DFT results

Crystal  Symmetry  Method  Maximum spin moment within an atomic sphere [μ_B]
monoclinic Ir₃Sr₂O₈  C2/m, no. 12  r2SCAN meta-GGA  0.40